Calculated properties

1. RbTmO2 (R-3m), V on Tm's site: r2SCAN with HSE06 band edges emission linewidth at 300 K for hole capture by the 0 charge state 0.64 eV
2. CrCu3Se4 (#215): r²SCAN average on-site force constant of Cu 85 N/m, average on-site force constant of Cr 232 N/m, average on-site force constant of Se 141 N/m
3. AlGaSb2 (#122): r2SCAN+rVV10 shifted to the HSE06 gap refractive index n (λ → ∞) 3.40, high-frequency dielectric constant 11.6, index of refraction at 589 nm 4.33, long-wavelength Δn 0.009, refractive-index anisotropy at 589 nm 0.002, direct absorption onset at α = 1 μm⁻¹ 1.65 eV
4. Ru4ThCsSi2P2 (#123), (001) face: r2SCAN+rVV10 specific surface energy 0.5 J/m2
5. V2Cd2O7 (#12), at T = 300 K: r²SCAN lattice thermal conductivity along the a axis within a single 100 nm grain 2.5 W/mK, κL ∥ b (within one 100 nm grain) 1.8 W/mK, lattice thermal conductivity κL of an individual 100 nm crystallite along the c axis 2.2 W/mK
6. Nb2TiHf (#216): r²SCAN mean Ti spin moment together with the spin it induces in its surroundings 2.14 μ_B
7. C12H16Cl4N2O6Pt (#2), pressure: 8 GPa: DFT-LDA CBM effective mass 0.90 m_0
8. BSi2P (#122): PET-MAD-S 1.6 (machine-learned potential) lowest optical-branch frequency at the BZ center (negative for an imaginary mode) 213.2 cm^-1